Simulation summary

Crystal  Space group  System  Theory  Remark  Result
Y2(SeO4)3  R-3c  -  r2SCAN  has imaginary modes  min. phonon freq. (imag. as negative) -41 1/cm; phonon cutoff frequency 1004 1/cm
LaTiOsO6 (lanthanum titanium osmium oxide)  No. 149  -  r2SCAN  -  energy above the convex hull 14 meV per atom; cohesive energy (E_coh) 6.40 eV/atom; ρ 6.52 g/cc; ΔE_f with SOC -2.644 eV/atom
AgCu2ThCl8 (silver copper thorium chloride)  No. 2  -  HSE06  -  theoretical electronic band gap 0.98 eV
LiNb3O8  Cmcm  Pm on Li's site, in the growth that favours it most  r²SCAN with HSE06 band edges  further charges may be stable  midgap formation energy -2.61 eV
Mg4MnO5 (magnesium manganese oxide)  No. 12  -  r²SCAN+U  -  vibrational free energy at 50 K 69 meV per atom; vibrational free energy at 100 K 68 meV per atom; vibrational free energy at 200 K 63 meV per atom; vibrational free energy at 298 K 51 meV per atom; vibrational free energy at 600 K -23 meV per atom; vibrational free energy at 1000 K -176 meV per atom
Mg4IrCu2 intermetallic  No. 166  -  r2SCAN  -  total DOS at the Fermi energy calculated with SOC 0.42 per eV per atom; cohesive energy including spin-orbit coupling 3.15 eV/atom
CrAsS4  No. 12  -  r²SCAN+rVV10  -  shortest As–S bond length 2.34 Å; shortest Cr–S bond length 2.36 Å
La2MgTiO6 (lanthanum magnesium titanium oxide)  No. 14  temperature: 300, mass of: Mg, mass: 65.4  Boltzmann equation in r²SCAN, with Mg's mass set to 65.4  -  Tr(κ_ph)/3 at T = 300 K from the phonon Boltzmann equation at the r2SCAN level, with one atomic species assigned a different mass 4.06 W/m-K; maximum directional κ_L at 300 K from the r2SCAN phonon Boltzmann transport equation with one element's mass modified 4.63 W/m-K; lowest directional κ_L at 300 K (r2SCAN, phonon BTE, mass of one element altered) 3.55 W/m-K; lattice thermal conductivity anisotropy κ_max/κ_min at 300 K with one element's mass changed (BTE, r2SCAN) 1.30; orientationally averaged lattice thermal conductivity κ_l at 300 K with monoisotopic elements and mass substitution on one species (Peierls–Boltzmann equation, r2SCAN) 4.07 W/m-K; average frequency-normalised phonon broadening at 300 K from Boltzmann transport in r2SCAN with a modified mass for one element 3.01 %